{"compound": "Pd3Au", "space_group": "Cmmm", "method": "TM", "unit cell volume (8 atoms) [Å³]": 122.3}
{"compound": "ordered CoGe0.25Si0.75", "space_group": "#4", "method": "SevenNet-l3i5 (machine-learned potential)", "volume of the conventional unit cell [Å³]": 192.8, "number of atoms in the cell": 16}
{"compound": "rock-salt VN", "space_group": "#225", "method": "PW91", "unit cell volume (8 atoms) [Å³]": 70.23, "volume per atom [Å³]": 8.779}
{"compound": "SiC3", "space_group": "Fmm2", "method": "DFT (LDA)", "unit cell volume (Z = 4) [Å³]": 131.8}
{"compound": "Ti", "space_group": "P6/mmm", "method": "EAM (force field)", "conventional cell volume (3 atoms) [Å³]": 54.32, "volume per atom [Å³]": 18.11}
{"compound": "Pd3PtGe4", "space_group": "Pm", "method": "DFT-r2SCAN", "volume of the unit cell [Å³]": 129.8, "number of atoms in the cell": 8, "volume per atom [Å³]": 16.22}
{"compound": "HfZrMo3Cr", "space_group": "#160", "method": "WC", "unit cell volume (hexagonal axes, Z = 3) [Å³]": 306.3}
{"compound": "AgAsSe2", "space_group": "R-3m", "method": "optB86b-vdW", "cell volume (hexagonal axes, Z = 3) [Å³]": 256.0, "volume per atom [Å³]": 21.33}